DFT results

Calculations on Lu2PbI2 (R-3m) with BEEF-vdW yield a volume of the conventional unit cell (hexagonal axes, 15 atoms) of 556.6 Å³.